SrZnPuO5 in C2/c
functional: r2SCAN
total spin moment: 0.00 μB/formula unit

LiAl3 in I4/mmm
functional: r2SCAN
total magnetic moment: 0.00 μB per formula unit

Gd2BiO2 in I4/mmm
functional: LDA (VWN)
remark: other calculations of this phase find no net moment
magnetic moment per formula unit: 13.95 μB

Li3BO3 in P63/m
functional: r2SCAN
magnetic moment: 0.00 μB per formula unit

Mn2TiSn in Fm-3m
functional: r2SCAN+rVV10
total magnetic moment: 5.06 μB/formula unit

MnFe6 in C2/m
functional: PBE
remark: doubtful; another spin order may be lower
total magnetic moment: 6.71 μB per formula unit

ThCr2GeC in Cmcm
functional: PBEsol
total magnetic moment: 0.00 μB per formula unit

MgWF6 in R-3
functional: r2SCAN+U
total magnetic moment: 2.0 μB/formula unit